Simulation summary

At the hybrid DFT (HSE06) level, I substituting for Cl in cubic perovskite TlMnCl3 (Pm-3m) (1 in 18) shows a calculated largest Eg near the Fermi energy of 4.243 eV, a calculated gap between the highest occupied and lowest unoccupied levels of 4.243 eV, a total spin magnetic moment of the cell of 0.000 μ_B and a largest local spin magnetic moment μ_spin of 4.578 μ_B.
According to DFT (r2SCAN), Na₂GeTeO₆ (P-31c) has a high-frequency dielectric constant of 3.08, an ionic dielectric constant ε_ion of 4.57, a refractive index n of 1.76, a birefringence of 0.208, a reflectance in the transparent region below the gap of 0.075 and an electronic dipole polarizability of 11.7 Å³ per formula unit.
According to DFT (LDA), InAlPSb (P2₁/m) (-1% (001) biaxial strain) has an electronic density of states near the Fermi level (within about 0.2 eV) of 0.341 states/eV per atom.
According to DFT (LDA), CuMn₂InS₄ (I-42m) (at the lattice parameters of CuMn₂InSe₄) has a magnetic moment per atom of 0.0 μB per atom.
At the r2SCAN+rVV10 level, PuPS4 (P-1) shows an E_hull of 5 meV per atom, a cohesive energy of the solid of 4.35 eV/atom, a mass per unit volume of 4.62 g/cm3 and a SOC-corrected formation energy of -1.076 eV/atom.
According to r2SCAN with spin–orbit coupling, CaLaON (R3m) has a valence-band spin splitting of 84 meV and a conduction-band spin splitting of 0.00 meV.
At the DFT (r2SCAN) level, Sc3CoAg (Fmmm) shows a largest sphere-integrated spin magnetic moment of 0.63 μ_B.
According to r2SCAN+U+rVV10, CrGe₂F₆ (C2/c) has a number of electrons in occupied 3d states per Cr atom of 4.3, a VBM-referenced center of mass of the occupied Cr 3d partial DOS of -1.16 eV, a number of electrons in occupied 4s states per Ge atom of 1.7, a VBM-referenced center of mass of the occupied Ge 4s partial DOS of -5.08 eV, a number of electrons in occupied 4p states per Ge atom of 1.0 and a VBM-referenced center of mass of the occupied Ge 4p partial DOS of -4.38 eV.
At the r2SCAN+rVV10 level, a tetragonal NbPd₃(001)/tetragonal CuInS₂(101) junction shows a minimum interfacial distance of 2.31 Å and an interface dipole Δ of -0.32 eV.
According to DFT (r2SCAN), CoZn₄ (I4/m) (remark: metallic, and in good metals electrons carry most of the heat) has a B/G ratio of 2.30, a longitudinal sound velocity vL of 4.82 km s⁻¹, a transverse wave speed cT of 2.53 km s⁻¹, an average acoustic velocity of 2.83 km s⁻¹, a Debye characteristic temperature of 359 K and a κL,min of 1.0 W/(m K).
According to r2SCAN+rVV10, Ga2Nb3S6 (R32) has an average interband dielectric loss factor ε″ over the 800–2500 nm band of 2.5.
According to r2SCAN+rVV10, KAcSnS₄ (P2₁/m) has a K-site Vzz of 0.45 ×10²¹ V/m², an asymmetry parameter η of the K EFG tensor of 0.68, a K NQCC (absolute value) of 0.654 MHz, a highest K NQR frequency of 0.351 MHz, an Ac-site Vzz of 20.4 ×10²¹ V/m² and an asymmetry parameter η of the Ac EFG tensor of 0.95.
At the DFT (PBEsol) level, a (11-20)-oriented KTlAu₂Te₂ surface (P-3m1) (d_slab = 11.6 Å) shows a surface energy of 0.3 J m-2.
At the r2SCAN+U level, double perovskite Ba₂MnWO₆ (Fm-3m) shows an asymmetry parameter η of the W EFG tensor of 0.00, an O-site Vzz of 2.14 ×10²¹ V/m², an asymmetry parameter η of the O EFG tensor of 0.00, an O NQCC (absolute value) of 1.33 MHz and a highest O NQR frequency of 0.398 MHz.
According to DFT (r2SCAN), Rh₄GaSi₃ (R3) has an elastic stiffness C11 of 309 GPa, an elastic stiffness C12 of 153 GPa, an elastic stiffness C13 of 131 GPa, an elastic stiffness C33 of 283 GPa, an elastic stiffness C44 of 76.9 GPa and an elastic stiffness C14 of -14.1 GPa.
At the r2SCAN with HSE06's shift level, amorphous Hf61Al25Zr9Sc5 oxide (remark: a learned potential made the glass) shows a calculated optical band gap Eg from the Tauc plot of 5.365 eV and an index of refraction at 633 nm of 2.029.
At the DFT (r2SCAN) level, SrZn₂Al₆ (P4/mmm) shows an elastic stiffness C11 of 130 GPa, an elastic stiffness C12 of 30.3 GPa, an elastic stiffness C13 of 48.2 GPa, an elastic stiffness C33 of 127 GPa, an elastic stiffness C44 of 21.4 GPa and an elastic stiffness C66 of 35.4 GPa.
According to HSE06 with spin–orbit coupling, holes in the valence band of K₂AuBi (Cmcm) has a maximum PF/τ at 300 K of 20 ×10¹⁰ W/(m K² s), a maximum PF/τ at 600 K of 39 ×10¹⁰ W/(m K² s) and a maximum PF/τ at 900 K of 50 ×10¹⁰ W/(m K² s).
At the r2SCAN+D3(BJ) level, C₈H₄N₂S₂ (P2₁/c) shows a ΔHf of 0.0 eV/atom.
At the r2SCAN+D4 level, Cs₂LiAlCl₆ (Fm-3m) (under 1.5 GPa pressure) shows a calculated direct gap Eg,dir of 4.816 eV.
According to DFT (r2SCAN), the (0001) surface of InTaS2 (P-6m2) (ending in half a plane of In over S) has a surface energy of 0.3 J m-2.
According to hybrid DFT (HSE06), MnCo₅P (P4/mmm) has a calculated bandgap of 0.0 eV.
According to DFT (r2SCAN), Ni₃Zn₂Ge (Cmmm) has a plasma frequency ωp of 6.09 eV, a root mean square (RMS) electron velocity on the Fermi surface of 5.91 ×10⁵ m/s, a bulk resistivity × electron mean free path of 8.12 ×10⁻¹⁶ Ω m², a lowest Drude plasma frequency of 5.89 eV, a ħω_p (max) of 6.40 eV and a best-axis ρλ of 7.52 ×10⁻¹⁶ Ω m².
At the DFT (r2SCAN) level, CoRu₃Ga₄ (P4/mmm) shows a plasma frequency ωp of 5.09 eV, a root mean square (RMS) electron velocity on the Fermi surface of 4.03 ×10⁵ m/s, a bulk resistivity × electron mean free path of 9.30 ×10⁻¹⁶ Ω m², a lowest Drude plasma frequency of 3.77 eV, a ħω_p (max) of 5.64 eV and a best-axis ρλ of 7.78 ×10⁻¹⁶ Ω m².
According to DFT (r2SCAN), Mg₃Zn₂Ga₂ (Immm) has an elastic stiffness C44 of 47.9 GPa, an elastic stiffness C55 of 16.9 GPa and an elastic stiffness C66 of 23.7 GPa.
According to PBEsol+DMFT at 600 K with a fixed double counting, paramagnetic, TaMoFe4 (P63mc) (double counting: fixed, bands: pbesol, kelvin: 600) has a DMFT-calculated electronic gap of the paramagnet of 0.0 eV, a DMFT mass enhancement of 1.87, a DMFT Sommerfeld coefficient Cel/T per formula unit of 38.7 mJ/(mol K²), a largest long-lived local moment along one axis in paramagnetic DMFT of 0.83 μ_B and a maximum root-mean-square z component of the instantaneous local moment in DMFT of 2.01 μ_B.
At the DFT (r2SCAN) level, Ti2VFe3 (P4/mmm) shows a calculated bandgap of 0.0 eV.
According to hybrid DFT (HSE06), Sr2NiIrO6 (Fm-3m) has a calculated bandgap of 1.8 eV.
According to DFT (r2SCAN), Ti₄Nb₂Zn₃C₃ (C2/c) has a partial DOS of Ti 3d states at EF per eV and Ti atom of 0.72, a partial DOS of Nb 4d states at EF per eV and Nb atom of 0.80, a partial DOS of Zn 3d states at EF per eV and Zn atom of 0.017 and a partial DOS of C 2p states at EF per eV and C atom of 0.073.
According to DFT (r2SCAN), HfTiCu₂Sn₄ (P4mm) has a Bader volume averaged over Hf sites of 16.0 Å^3, a Bader volume averaged over Ti sites of 12.5 Å^3, a Bader volume averaged over Cu sites of 14.8 Å^3 and a Bader volume averaged over Sn sites of 23.9 Å^3.
At the DFT (r2SCAN) level, a (001)-oriented Pd₃Pt₂ surface (I4/mmm) shows a surface energy of 1.8 J m-2.
According to DFT (r2SCAN), the (001) surface of RuAsTe (P21/c) (ending in Te over As) has an electron work function of 4.7 eV.